DFT results

Formula, Space group, Theory, Result
Ta4Se3S5, Cm, SCAN+rVV10, unit cell volume 500.3 Å³; number of formula units Z 2
YCl3, C2/m, LDA, unit cell volume (16 atoms) 450.6 Å³
Cr3Zn, Pm-3n, r²SCAN, cell volume V 113.0 Å³; number of atoms in the cell 8
GeSe2, Fdd2, r2SCAN+rVV10, unit cell volume (72 atoms) 2100 Å³; volume per atom 29.16 Å³
Cu4Ti3S6, P21/m, r²SCAN, volume of the conventional unit cell (Z = 2) 419.6 Å³; volume per atom 16.14 Å³
InSbSeTe2, R3m, rev-vdW-DF2, volume of the conventional unit cell (hexagonal axes) 451.3 Å³; number of atoms in the cell 15
MoNi2Ga, P4/mmm, r²SCAN, volume of the conventional unit cell (Z = 1) 49.55 Å³
Sn5O6, P2_1/c, r²SCAN, unit cell volume (22 atoms) 390.3 Å³; volume per atom 17.74 Å³